Computed values

r²SCAN run on Ba2CsIO6 (space group No. 148) finished: energy separation between the two highest valence bands = 0.15 eV
r2SCAN+rVV10 run on CH3O3 (space group No. 14) finished: energy separation between the two highest valence bands = 0.05 eV
r2SCAN+rVV10 run on C12H8N6O2S (space group C2/c) finished: energy separation between the two highest valence bands = 0.00 eV
r²SCAN run on O7PdRb4Si2 (space group No. 2) finished: energy separation between the two highest valence bands = 0.10 eV
r2SCAN+rVV10 run on Hg3TeS2F6 (space group P-3m1) finished: energy separation between the two highest valence bands = 1.88 eV
r²SCAN run on LaO3Sc (space group No. 167) finished: energy separation between the two highest valence bands = 0.27 eV
r2SCAN+rVV10 run on Ag2AlInTe4 (space group No. 82) finished: energy separation between the two highest valence bands = 0.03 eV
r²SCAN run on Cl3La5O10Te2 (space group No. 12) finished: energy separation between the two highest valence bands = 0.06 eV
r²SCAN run on B3Ba3ClO9Pb2 (space group No. 20) finished: energy separation between the two highest valence bands = 0.27 eV
r2SCAN+rVV10 run on KORbSSeSi (space group No. 2) finished: energy separation between the two highest valence bands = 0.12 eV
r²SCAN run on Bi3O4F (space group C2) finished: energy separation between the two highest valence bands = 0.41 eV
r²SCAN run on Pr2NCl3 (space group Ibam) finished: energy separation between the two highest valence bands = 0.00 eV
r²SCAN run on ClO3RbU (space group No. 11) finished: energy separation between the two highest valence bands = 0.26 eV
r²SCAN run on K3Ca2SbO6 (space group C2/m) finished: energy separation between the two highest valence bands = 0.04 eV
r²SCAN run on HgP14Pb (space group No. 62) finished: energy separation between the two highest valence bands = 0.02 eV
r2SCAN+rVV10 run on C6HCl6N (space group Pbcm) finished: energy separation between the two highest valence bands = 0.00 eV